* (31-1)-oriented Y2Hf2N3 surface (#12): the study of adsorption in HSE06+D4 (starting from r2SCAN's structures) adsorption energy of O by HSE06+D4 -2.90 eV
* La2CuInSe5 (Pnma), (015) surface: the study of adsorption in HSE06+D4 (starting from r2SCAN's structures) adsorption energy of O by HSE06+D4 0.83 eV, adsorption energy of S by HSE06+D4 -0.36 eV, adsorption energy of O less that of S by HSE06+D4 1.194 eV